| formula | space group | theory | result |
|---|---|---|---|
| AlNbTa6 | No. 200 | r2SCAN meta-GGA | EFG V_zz (Ta) 20.8 ×10²¹ V/m²; tantalum electric field gradient (EFG) asymmetry parameter 0.96; Ta quadrupolar coupling constant C_Q (absolute value) 1598 MHz; highest NQR transition frequency for Ta 309 MHz; EFG V_zz (Nb) 0.00 ×10²¹ V/m²; EFG V_zz (Al) 0.00 ×10²¹ V/m² |
| KAgFe2I8 | P-3 | r2SCAN+U+rVV10 | EFG V_zz (Fe) 0.23 ×10²¹ V/m²; iron electric field gradient (EFG) asymmetry parameter 0.60 |